Computed values

Task: estimate the r²SCAN shifted to the HSE06 gap result for La2ScVS6 (P21/c).
Answer: computed absorption onset relative to the band gap 0.05 eV, energy at which direct absorption first reaches 10 per micrometre 1.93 eV, direct contribution to the absorption coefficient at 589 nm 11 per μm and photovoltaic efficiency limit of a 0.5 μm film from direct optical transitions 27.6 %